First-principles data

r2SCAN predicts that Ga<sub>2</sub>Sc<sub>5</sub>Te in Fmmm, #69 has a cell length a of 10.53 Å, a b of 10.53 Å and a cell length c of 12.36 Å.
r2SCAN+rVV10 gives VRb<sub>3</sub>TeSe<sub>3</sub> in R3m, #160 a mean Bader charge on rubidium atoms of 0.80 e, a mean Bader charge on vanadium atoms of 1.41 e, a mean Bader charge on tellurium atoms of -1.00 e and a mean Bader charge on selenium atoms of -0.93 e.
r2SCAN shifted to the HSE06 gap predicts that UPtSrO<sub>6</sub> in P-31c, #163 has a n<sub>∞</sub> of 2.11, an ε<sub>inf</sub> of 4.46, a n at 589 nm of 2.18, a birefringence Δn at long wavelengths of 0.214, a double refraction for 589 nm light of 0.247 and an Abbe number of 21.
r2SCAN+rVV10 gives hexagonal Zr(0001) deposited on rhombohedral Zr<sub>3</sub>O(0001) a work of separation per unit area of 4.07 J m⁻², a d<sub>min</sub> (film–substrate) of 3.16 Å and a ΔΦ (Zr relative to Zr<sub>3</sub>O) of -0.0177 eV.